Calculations on Pt on Si's site in amorphous La2Si2O7 with HSE (remark: this method failed its lab check; a learned potential made the glass) yield a CTL standard deviation across sites, (0/-1), relative to E_VBM of 0.56 eV, a CTL standard deviation across sites, (-1/-2), relative to E_VBM of 0.37 eV, a CTL standard deviation across sites, (-2/-3), relative to E_VBM of 0.68 eV, a CTL standard deviation across sites, (-3/-4), relative to E_VBM of 0.29 eV and a CTL standard deviation across sites, (0/-2), relative to E_VBM of 0.43 eV.